First-principles data

Q: What does LDA give for NaCl-type LiF?
A: The volume of the unit cell (Z = 4) is 59.76 Å³.

Task: estimate the PBEsol result for orthorhombic AlGaAsSb (space group Pmm2).
Answer: volume of the unit cell 103.2 Å³ and number of formula units Z 1